monoclinic ScTaO₄ (space group C2/c, monoclinic)
functional: r2SCAN
number of electrons in occupied 3d states per Sc atom: 1.1
normalized first moment of the occupied Sc 3d projected density of states about the VBM: -2.77 eV
number of electrons in occupied 5d states per Ta atom: 2.3
normalized first moment of the occupied Ta 5d projected density of states about the VBM: -3.66 eV
number of electrons in occupied 2p states per O atom: 4.9
normalized first moment of the occupied O 2p projected density of states about the VBM: -2.33 eV

tetragonal VRh₄Zn₂Sn (space group P4/mmm, tetragonal)
functional: r2SCAN
number of electrons in occupied 5s states per Sn atom: 1.3
mean energy of the filled tin 5s states measured from the Fermi level: -9.02 eV
number of electrons in occupied 5p states per Sn atom: 2.9
mean energy of the filled tin 5p states measured from the Fermi level: -4.71 eV